First-principles data

## InKO2 (10-14) surface (space group No. 166)
the study of adsorption in HSE06+D4 (starting from r2SCAN's structures) results
energy of adsorption of H2O from the D4-corrected HSE06 hybrid functional: -0.92 eV